{"formula": "VInSbF₆", "sg": "#143", "case": "biaxially strained by +2% in the (0001) plane", "xc": "rVV10", "lowest optical phonon at the zone centre (negative if imaginary) [cm⁻¹]": 74.84}
{"formula": "ordered In₀.₂Ga₀.₈P", "sg": "#160", "case": "-1% axial strain in the [0001] direction", "xc": "PBEsol", "lowest optical phonon at the zone centre (negative if imaginary) [cm⁻¹]": 46.51}
{"formula": "LiLuPtSn", "sg": "F-43m", "xc": "r2SCAN", "lowest optical phonon at the zone centre (negative if imaginary) [cm⁻¹]": 120.3}
{"formula": "Cu₂TeBr₆", "sg": "#148", "case": "-2.4% axial strain in the [11̄00] direction", "xc": "HSE06+D3", "lowest optical phonon at the zone centre (negative if imaginary) [cm⁻¹]": 37.14}
{"formula": "MoBr6", "sg": "R-3", "case": "at 4 GPa", "xc": "rVV10", "lowest optical phonon at the zone centre (negative if imaginary) [cm⁻¹]": 64.86}
{"formula": "Cu3Sn", "sg": "I4/mmm", "xc": "PBEsol", "lowest optical phonon at the zone centre (negative if imaginary) [cm⁻¹]": 104.8}
{"formula": "Cd₂Al₂S₂Se₃", "sg": "#164", "xc": "r2SCAN+D3(BJ)", "lowest optical phonon at the zone centre (negative if imaginary) [cm⁻¹]": 37.05}
{"formula": "Ta2NbV3Mn6", "sg": "Cmmm", "case": "+3% biaxial strain in the (010) plane, other dimensions held", "xc": "PET-OMat-S (machine-learned potential)", "lowest optical phonon at the zone centre (negative if imaginary) [cm⁻¹]": 100.6}
{"formula": "monoclinic WO3", "sg": "P21/c", "xc": "PET-MAD-S 1.6 (machine-learned potential)", "remark": "doubtful: this method may have relaxed the cell to another structure than the given one", "lowest optical phonon at the zone centre (negative if imaginary) [cm⁻¹]": 40.08}
{"formula": "La₂GaGe", "sg": "#225", "xc": "HSE06", "lowest optical phonon at the zone centre (negative if imaginary) [cm⁻¹]": 109.9}
{"formula": "1T-TiTe2", "sg": "P-3m1", "case": "+1.5% shear strain between [1-100] and [11-20]", "xc": "r2SCAN+D3(BJ)", "lowest optical phonon at the zone centre (negative if imaginary) [cm⁻¹]": 103.5}
{"formula": "Cu₃Ag", "sg": "#139", "xc": "r2SCAN", "lowest optical phonon at the zone centre (negative if imaginary) [cm⁻¹]": 120.2, "resistivity from phonons at 300 K (in the basal plane) [μΩ cm]": 2.184, "resistivity from phonons at 300 K (along c) [μΩ cm]": 2.087, "electron-phonon coupling constant λ": 0.153, "electrons' mean free path at 300 K [nm]": 35.39}
{"formula": "HfPtAuCu", "sg": "#119", "xc": "PET-MAD-S 1.6 (machine-learned potential)", "lowest optical phonon at the zone centre (negative if imaginary) [cm⁻¹]": 98.32}
{"formula": "N", "sg": "P63/mmc", "case": "+4.5% uniaxial strain along [11-20]", "xc": "r2SCAN+D3(BJ)", "lowest optical phonon at the zone centre (negative if imaginary) [cm⁻¹]": -58.00}
{"formula": "ordered Cd₀.₆Hg₀.₄S₀.₈Te₀.₂", "sg": "#44", "case": "under biaxial strain of +3% in the (100) plane, other dimensions fixed", "xc": "PET-MAD-S 1.6 (machine-learned potential)", "lowest optical phonon at the zone centre (negative if imaginary) [cm⁻¹]": 16.66}
{"formula": "Na₂ZnSnCl₆", "sg": "#146", "case": "same cell size and shape as Na₂CdSnCl₆", "xc": "PBEsol", "lowest optical phonon at the zone centre (negative if imaginary) [cm⁻¹]": 49.89}